Task: estimate the PBE0 result for Cu(OH)F [P21/c].
Answer: cell volume V (Z = 4) 159.0 Å³ and volume per atom 9.940 Å³

Q: What does DFT (PBE) give for MnNi2Si [Fm-3m]?
A: The cell volume V is 184.8 Å³, the number of formula units Z is 4 and the volume per atom is 11.55 Å³.

Q: What does DFT (PBEsol) give for NaZnCdInS4 [No. 8]?
A: The cell volume V is 380.5 Å³ and the number of formula units Z is 2.

Q: What does DFT (PBEsol) give for Al2B4SbPAs4 [No. 8]?
A: The cell volume V (Z = 2) is 399.9 Å³.